At the r²SCAN level, Fe15Rh (space group Pm-3m) shows an E_hull of 3 meV atom⁻¹, a cohesive energy per atom of 4.75 eV atom⁻¹, a DOS at EF of 0.75 per eV per atom, a γ_bare of 28.2 mJ/(mol K²) and a mass density of 8.18 g/cm^3.
At the r²SCAN+rVV10 level, SnAg4Sr2Sb3 (space group P-4m2) shows an E_hull of 35 meV atom⁻¹, a cohesive energy per atom of 3.33 eV atom⁻¹, a DOS at EF of 0.31 per eV per atom, a γ_bare of 7.2 mJ/(mol K²), a mass density of 7.10 g/cm^3 and a formation energy per atom including spin-orbit coupling of -0.491 eV atom⁻¹.
According to r²SCAN, harmonic, at constant volume, B2S3 (space group P1) has a constant-volume heat capacity at 298 K (r2SCAN, harmonic approximation) of 86.5 J/(mol K). In experiments on B2S3 (phase not stated), the heat capacity is 27.992 cal/(mol K) (298 K).
According to r²SCAN, PdNi7 (space group P-6m2) has an E_hull of 84 meV atom⁻¹, a cohesive energy per atom of 4.50 eV atom⁻¹, a DOS at EF of 1.37 per eV per atom, a γ_bare of 25.84 mJ/(mol K²) and a mass density of 9.59 g/cm^3.
At the r²SCAN level, In2Y5As (space group I4/mcm) shows an E_hull of 156 meV atom⁻¹, a cohesive energy per atom of 4.20 eV atom⁻¹, a DOS at EF of 0.62 per eV per atom, a γ_bare of 11.76 mJ/(mol K²) and a mass density of 5.72 g/cm^3.
At the r²SCAN level, Sn2MgScBa (space group I-4m2) shows an E_hull of 49 meV atom⁻¹, a cohesive energy per atom of 3.51 eV atom⁻¹, a DOS at EF of 0.68 per eV per atom, a γ_bare of 8.00 mJ/(mol K²), a mass density of 4.89 g/cm^3 and a formation energy per atom including spin-orbit coupling of -0.652 eV atom⁻¹.
According to r²SCAN, LaRu2Ga5 (space group Immm) has an E_hull of 90 meV atom⁻¹, a cohesive energy per atom of 4.31 eV atom⁻¹, a DOS at EF of 0.45 per eV per atom, a γ_bare of 8.40 mJ/(mol K²) and a mass density of 7.83 g/cm^3.
According to r²SCAN, CoSbS3 (space group Pnma) has a molar heat capacity at constant volume at 50 K of 24.0 J/(mol K), a molar heat capacity at constant volume at 100 K of 58.0 J/(mol K), a molar heat capacity at constant volume at 200 K of 98.0 J/(mol K), a molar heat capacity at constant volume at 298 K of 111.0 J/(mol K), a molar heat capacity at constant volume at 600 K of 121.0 J/(mol K) and a molar heat capacity at constant volume at 1000 K of 123.5 J/(mol K).
At the r²SCAN level, YGe2 (space group Cmmm) shows an E_hull of 44 meV atom⁻¹, a cohesive energy per atom of 4.60 eV atom⁻¹, a DOS at EF of 0.39 per eV per atom, a γ_bare of 2.73 mJ/(mol K²) and a mass density of 6.03 g/cm^3.
According to r²SCAN+rVV10, SbTeSe glass (atomic ratio Sb:Te:Se = 5:47:48) (remark: a learned potential made the glass) has a phonon entropy at 300 K of 5.80 k_B per atom and a ZPE of 19.5 meV atom⁻¹.
At the r²SCAN+rVV10 level, NbTe3 (space group P21/m) shows an E_hull of 15 meV atom⁻¹, a cohesive energy per atom of 4.00 eV atom⁻¹, a DOS at EF of 0.22 per eV per atom, a γ_bare of 2.04 mJ/(mol K²), a mass density of 7.16 g/cm^3 and a formation energy per atom including spin-orbit coupling of -0.425 eV atom⁻¹.
According to r²SCAN, PdHgP2O7 (space group C2/c) has a phonon entropy at 50 K of 32 J/(mol K), a phonon entropy at 100 K of 77 J/(mol K), a phonon entropy at 200 K of 156 J/(mol K), a phonon entropy at 298 K of 222 J/(mol K), a phonon entropy at 600 K of 370 J/(mol K) and a phonon entropy at 1000 K of 498 J/(mol K).
At the r²SCAN+rVV10 level, Mg5CaSb4 (space group P-3m1) shows a phonon entropy at 50 K of 46 J/(mol K), a phonon entropy at 100 K of 132 J/(mol K), a phonon entropy at 200 K of 267 J/(mol K), a phonon entropy at 298 K of 359 J/(mol K), a phonon entropy at 600 K of 528 J/(mol K) and a phonon entropy at 1000 K of 654 J/(mol K).
According to PBEsol+DMFT, Ga2Ni4Nd2Ca (space group C2/m) has a γ of 15.831 mJ/(mol K²).
At the PBEsol+DMFT level, CoPtNi2 (space group I-4m2) shows a γ of 89.12 mJ/(mol K²).
At the r²SCAN level, IrZr3N (space group Cmcm) shows an E_hull of 0.0 meV atom⁻¹, a cohesive energy per atom of 7.07 eV atom⁻¹, a DOS at EF of 0.50 per eV per atom, a γ_bare of 5.85 mJ/(mol K²), a mass density of 9.41 g/cm^3 and a formation energy per atom including spin-orbit coupling of -1.272 eV atom⁻¹.